At the linear response in PBEsol level, ScWC2 (P63/mmc) shows an electron-phonon coupling strength of 2.10.
At the r2SCAN level, cubic CaYAl₄ (F4̄3m) shows a hyperbolic bandwidth of 0.00 eV, a chroma √(a*² + b*²) of 7, a CIE 1976 lightness (L*) of 82, an a* value of -7, a yellowness (b*) of 1 and a lowest plasma energy ħω_p over all polarisations of 4.38 eV.